Computed values

## Al₂Rh₆B (space group Fm3̄m, No. 225)
r²SCAN results
ε_2^inter(0.5 eV): 75
ε_2^inter(0.75 eV): 52
ε_2^inter(1 eV): 40
ε_2^inter(1.25 eV): 26
ε_2^inter(1.5 eV): 25
ε_2^inter(2 eV): 34